[DFT (r2SCAN)] Pd2As2O7 (space group C2/m): elastic constant (C44) = 58.8 GPa, elastic constant (C55) = 48.8 GPa, elastic constant (C66) = 31.7 GPa, elastic constant (C15) = 30.9 GPa, elastic constant (C25) = 42.3 GPa, elastic constant (C35) = 47.5 GPa
[r²SCAN+SOC] As2Te3O11 (space group P-1), holes: Seebeck coefficient at 300 K (doping 1e+18 per cm³) = 640 μV/K, Seebeck coefficient at 300 K (doping 1e+19 per cm³) = 442 μV/K, Seebeck coefficient at 300 K (doping 1e+20 per cm³) = 249 μV/K, Seebeck coefficient at 300 K (doping 1e+21 per cm³) = 94 μV/K
[hybrid DFT (HSE06)] NbGa (space group Cmcm): bulk modulus = 170 GPa
[DFT (r2SCAN)] Nb8CN4 (space group P4/mmm), P-on-N substitution (P_{N}), 12.5% P: lattice constant a = 4.426 Å, lattice constant c = 8.909 Å, mean distance from the doped site to its 6 nearest neighbours = 2.378 Å, change in volume per atom = 4.417 %
[r²SCAN+rVV10 with HSE06 band edges] bismuth disulfide (BiS2) (space group C2/m), Se-on-S substitution (Se_{S}), site 4i at 0.46 0 0.05, in the growth that favours it most (remark: further charges may be stable): formation energy with Fermi level in mid gap = 0.01 eV
[DFT (r2SCAN)] Ca3Mg2In2, slab model of the (001) surface, about 10 Å thick (on the ordered crystal's own axes), with Sr for the outermost Ca: work function = 2.3 eV
[r²SCAN+rVV10] CaIrCl6 (space group C2/m): distance to the next valence band of its spin = 0.06 eV
[DFT (r2SCAN)] InRhO3 (space group Pnma), (001) surface plane, terminated by 2 O over O: empty surface states below conduction bottom = 0.32 eV, tensile surface stress averaged over directions = 2.6 N/m
[r²SCAN+SOC] Sr5CaAl2O8F2 (space group Fmm2), holes: highest power factor over relaxation time (300 K) = 17 ×10¹⁰ W/(m K² s), highest power factor over relaxation time (600 K) = 29 ×10¹⁰ W/(m K² s), highest power factor over relaxation time (900 K) = 33 ×10¹⁰ W/(m K² s)
[r²SCAN+rVV10] film of La2BiO2(103) on TiC(100): work of separation = 1.21 J/m², shortest distance across = 2.05 Å, contact potential = -1.04 eV
[DFT (r2SCAN)] Sr7In3O2 (space group Cmmm), (110) surface plane, terminated by half a layer of Sr over SrO, Sr and In: outer atoms move out from slab middle (Sr) = -0.10 Å
[DFT (r2SCAN)] BaPd2In3 (space group Cmcm): reflectance (450 nm) = 49 %, reflectance (550 nm) = 54 %, reflectance (633 nm) = 56 %, reflectance (650 nm) = 56 %
[r²SCAN+U] MgMn2Ge4O12 (space group C2): hole mass (at 8° from the normal to the ab plane) = 2.9 m_e, hole mass (at 8° from a) = 13 m_e, hole mass (along b) = 15 m_e
[DFT (r2SCAN)] Rb3Au3Zn4 (space group P2_1/m), (101) surface plane (remark: perhaps lowered by a distortion): surface energy = 0.4 J/m2
[DFT (r2SCAN)] LaRhSi3 (space group I4mm): colour CIELAB (L*) = 77, colour CIELAB (a*) = 1, colour CIELAB (b*) = 2, colour CIELAB (C*) = 2
[r²SCAN+rVV10] Mg2Al2Te2S3 (space group P-3m1): energy of formation = -1.2 eV/atom
[DFT (PBEsol)] cubic mercuric telluride (space group F-43m): lattice constant a = 6.509 Å; vs expt.: a = 6.444 Å (coloradoite)
[DFT (r2SCAN)] Hf3V3N (space group Fd-3m): electrons per atom (filled shells, Hf 5d) = 2.9, band centre from the Fermi level (filled shells, Hf 5d) = -1.91 eV, electrons per atom (filled shells, V 3d) = 3.9, band centre from the Fermi level (filled shells, V 3d) = -1.32 eV, electrons per atom (filled shells, N 2p) = 4.1, band centre from the Fermi level (filled shells, N 2p) = -4.89 eV
[DFT (r2SCAN)] Mn2VSn (space group Fm-3m): unscreened plasma energy of free electrons = 2.84 eV, lowest plasmon = 15.50 eV, sunlight absorbed by an opaque piece = 49 %, daylight through a 10 nm film = 19 %, mean interband ε2 from 800 to 2500 nm = 17
[DFT (r2SCAN)] Sc3Au2Ga3 (space group Cmcm): mean Bader basin volume (Sc) = 12.0 Å³, mean Bader basin volume (Au) = 26.9 Å³, mean Bader basin volume (Ga) = 20.2 Å³
[PET-OMAD-S (machine-learned potential)] SrCu2SiAs (space group I4mm): bulk modulus = 82 GPa
[DFT (r2SCAN)] MgRuB (space group Fddd): shear modulus = 63.6 GPa, Young's modulus = 169 GPa, Poisson ratio = 0.33, density = 5.78 g/cm³, hydrostatic bulk modulus = 168 GPa, universal anisotropy index = 0.97
[DFT (PBEsol)] tantalum monocarbide (TaC) (space group Cmcm): density of states within about 0.2 eV of the Fermi level = 0.270 states/eV per atom, mean Fermi velocity = 7.188 10⁵ m/s
[DFT (r2SCAN)] BaPd4BiP2 (space group P4/mmm): field gradient Vzz (Ba) = -8.64 ×10²¹ V/m², field gradient's asymmetry (Ba) = 0.00, quadrupole coupling size (Ba) = 49.3 MHz, highest NQR line (Ba) = 24.6 MHz, field gradient Vzz (Bi) = 7.95 ×10²¹ V/m², field gradient's asymmetry (Bi) = 0.00
[DFT (r2SCAN)] A15 V3Sb (space group Pm-3n), (100) surface, ending in half a plane of V over V2Sb: surface energy = 2.2 J/m2
[DFT (r2SCAN)] CaIn2P2 (space group R-3m), on the lattice of SrIn2P2: mean distance to the nearest neighbour = 2.735 Å, mean distance from the Ca site to its 6 nearest neighbours = 3.022 Å
[DFT (r2SCAN)] NaPu(CO3)2 (space group Pmc2_1): volume = 12 Å³/atom
[DFT (r2SCAN)] FePt2 (space group I4_1/amd): log moment slope with log volume = 0.51, hydrostatic bulk modulus = 234 GPa
[DFT (r2SCAN)] Heusler LuCu2In (space group Fm-3m): wavelength (dip in reflectance) = 450 nm, reflectance (dip in reflectance) = 40 %
[DFT (r2SCAN)] Sr-hardystonite (strontium zinc silicate), at 300 K: median free path (heat carriers) = 37 nm, median speed (heat carriers) = 3.1 km/s, median lifetime (heat carriers) = 12 ps
[DFT (PBEsol)] MgCdSTe (space group P3m1), -0.5% uniaxial strain along [0001]: lowest optical phonon at the zone centre (negative if imaginary) = 37.58 cm⁻¹
[r²SCAN+rVV10] molybdic oxide-II, (001) surface plane: surface energy = 0.2 J/m2